DFT results

| Formula | Space group | System | Theory | Remark | Change in net magnetisation [μ_B] |
|---|---|---|---|---|---|
| Ba2MoO5 | Pna21 | neutral Mo vacancy, Mo-rich | r2SCAN | - | 0.0 |
| Ba₄HfO₆ | R-3c, #167 | neutral V_Hf center, in the hafnium-rich limit | r2SCAN | - | 0.0 |
| Mg2SnGeN4 | Pmn21 | neutral Sn vacancy, Sn-rich | r2SCAN | ends as N on Sn's site beside a vacancy of N | 0.0 |
| monoclinic Sr₂CaWO₆ | - | neutral V_W center, in the tungsten-rich limit | r2SCAN | - | 0.0 |
| Fe2(SeO3)3 | P63/m | neutral O vacancy, site 12i at 0.18 0.76 0.57, O-rich | r²SCAN+U | - | 0.0 |
| ordered Hf₀.₅Zr₀.₅O₂ | P-1, #2 | neutral V_Zr center, in the zirconium-rich limit | r2SCAN | - | 0.0 |
| Ba₃Ti₃O₆(BO₃)₂ | P-62m, #189 | neutral V_Ti center, in the titanium-rich limit | r2SCAN | - | 0.0 |
| Ge(SeO₃)₂ | P2₁/c, #14 | neutral V_Se center, in the selenium-rich limit | r2SCAN | - | 0.0 |
| double perovskite Ba₂NiMoO₆ | - | neutral V_Ba center, in the barium-rich limit | r²SCAN+U | - | 2 |